According to r²SCAN, Co5Rh (Amm2) has a density of 9.70 g/cm3.

According to r²SCAN, ILaO4Y2 (P4/mmm) has a density of 5.500 g/cm3, a mean nearest-neighbour (NN) spacing of 2.417 angstrom, a unit-cell parameter a of 4.024 angstrom, a c of 9.466 angstrom and an Y-site bond length averaged over the 4 nearest neighbours of 2.187 angstrom.

According to r²SCAN, FeSiU (Pnma) has a density of 10.8 g/cm3.

At the r2SCAN+rVV10 level, amorphous Ti42Bi33Nb25 oxide (remark: a learned potential made the glass) shows a density of 5.97 g/cm3.

According to r²SCAN, InMoO3 (P21/c) has a density of 6.25 g/cm3, a formation energy with respect to competing phases of 77 meV atom⁻¹, a cohesive energy per atom of 5.12 eV atom⁻¹ and a DOS at EF of 0.11 per eV per atom.

At the r²SCAN level, HfCoNi2Be2 (Cmmm) shows a density of 9.25 g/cm3, a cohesive energy per atom of 5.06 eV atom⁻¹ and a DOS at EF of 0.333 per eV per atom.

At the r2SCAN+rVV10 level, amorphous Ga28Ge6Se45Te21 (remark: a learned potential made the glass) shows a density of 4.910 g/cm3, a modulus of elasticity of 28.309 GPa, a mean coordination number ⟨r⟩ of 2.993, a bond length (mean) of 2.509 angstrom and an energy of formation of -0.388 eV atom⁻¹.

At the GGA-PBEsol level, AgCuSb2 (Pm) shows a density of 8.570 g/cm3, a mean nearest-neighbour (NN) spacing of 2.705 angstrom, an average distance between Ag and its 9 nearest neighbours of 2.860 angstrom and an average distance between Cu and its 9 nearest neighbours of 2.853 angstrom.

According to r²SCAN, Cr3Ta13 (Amm2) has a density of 15.14 g/cm3, a formation energy with respect to competing phases of 91 meV atom⁻¹, a cohesive energy per atom of 7.03 eV atom⁻¹ and a DOS at EF of 0.90 per eV per atom.

At the r²SCAN level, Au3N9Ti10 (P-3m1) shows a density of 8.26 g/cm3, a formation energy with respect to competing phases of 14 meV atom⁻¹, a cohesive energy per atom of 6.20 eV atom⁻¹ and a DOS at EF of 0.40 per eV per atom.

At the r²SCAN level, CaCu3B (P4mm) shows a density of 5.796 g/cm3, a mean nearest-neighbour (NN) spacing of 2.260 angstrom, a unit-cell parameter a of 4.044 angstrom, a c of 4.231 angstrom and a first-shell ⟨d⟩ at the Cu site of 2.108 angstrom.

According to r²SCAN, S32V17 (P-3m1) has a density of 3.55 g/cm3, a formation energy with respect to competing phases of 28 meV atom⁻¹ and a cohesive energy per atom of 4.61 eV atom⁻¹.

At the r²SCAN level, CrPd2Se4 (C2/m) shows a density of 7.11 g/cm3, a formation energy with respect to competing phases of 105 meV atom⁻¹, a cohesive energy per atom of 3.54 eV atom⁻¹ and a DOS at EF of 0.56 per eV per atom.

According to r2SCAN+rVV10, BiScS3 (R3c) has a density of 4.91 g/cm3, a formation energy with respect to competing phases of 40 meV atom⁻¹ and a cohesive energy per atom of 4.47 eV atom⁻¹.

At the r²SCAN level, CsGaTe2 (I-42d) shows a density of 4.74 g/cm3, a formation energy with respect to competing phases of 61 meV atom⁻¹ and a cohesive energy per atom of 2.86 eV atom⁻¹.

According to r²SCAN, SiTi8 (I4/mmm) has a density of 4.60 g/cm3, a formation energy with respect to competing phases of 78 meV atom⁻¹, a cohesive energy per atom of 4.83 eV atom⁻¹ and a DOS at EF of 1.28 per eV per atom.

At the r2SCAN+U level, Sr8Y3Cu8ScNb4O32 (P1) shows a density of 5.78 g/cm3 and a formation energy with respect to competing phases of 36 meV atom⁻¹.

At the r2SCAN+rVV10 level, thionyl difluoride (Pmn21) shows a density of 2.32 g/cm3, a formation energy with respect to competing phases of 8 meV atom⁻¹ and a cohesive energy per atom of 3.57 eV atom⁻¹.

According to r²SCAN, AgCsI2 (Cmcm) has a density of 4.93 g/cm3, a formation energy with respect to competing phases of 18 meV atom⁻¹ and a cohesive energy per atom of 2.57 eV atom⁻¹.

According to r²SCAN, CaF8In2 (C2/m) (remark: elastically unstable) has a density of 5.49 g/cm3.

When InSbO4 (tetragonal, P42/mnm) is measured, the density is 6.89 g/cm³ (calculated from lattice parameters). According to GGA-PBEsol, indium antimonate (P4/m) has a density of 5.38 g/cm3 and a formation energy with respect to competing phases of 85 meV atom⁻¹.

At the r²SCAN level, B3NO6 (C2) shows a density of 0.73 g/cm3, a formation energy with respect to competing phases of 75 meV atom⁻¹ and a cohesive energy per atom of 5.91 eV atom⁻¹.

At the r2SCAN+D4 level, Li4Cd2P2Se (P-3m1) shows a density of 3.91 g/cm3 and a formation energy with respect to competing phases of 35 meV atom⁻¹.

According to r²SCAN, BeZn3STe3 (R3m) has a density of 5.224 g/cm3, a mean nearest-neighbour (NN) spacing of 2.379 angstrom, a unit-cell parameter a of 8.249 angstrom, a c of 10.03 angstrom and a Be-site bond length averaged over the 4 nearest neighbours of 2.404 angstrom.